Calculated properties

monoclinic ThPo2I2 (space group C2/m, No. 12); r2SCAN+rVV10; unit cell volume 823.0 Å³; number of atoms in the cell 20
monoclinic Zn2CdSn3O6 (space group Cm, No. 8); PBEsol; unit cell volume (Z = 2) 403.0 Å³; volume per atom 16.79 Å³